DFT results

Q: What does HSE06 hybrid DFT give for the (20-1) surface of Cu2CdGeTeSe3 (Cm) (ending in Te over 2 Cu, from the bulk band edges)?
A: The surface ionization potential (IP) is 5.83 eV.

Task: estimate the r2SCAN meta-GGA result for a (110)-oriented La2NCl3 surface (Ibam) (terminated by a half layer of Cl over Cl, from the bulk band edges).
Answer: surface ionization potential (IP) 6.19 eV